r2SCAN gives orthorhombic Al4Pd2HfSc in Amm2 an absorption of a small sphere in water (400 to 700 nm) of 16 μm²/μm³ and an absorption of a small sphere in water (700 to 1350 nm) of 4.4 μm²/μm³. r2SCAN predicts that tetragonal GaInZnPd in I4mm has an absorption of a small sphere in water (400 to 700 nm) of 14 μm²/μm³ and an absorption of a small sphere in water (700 to 1350 nm) of 3.0 μm²/μm³.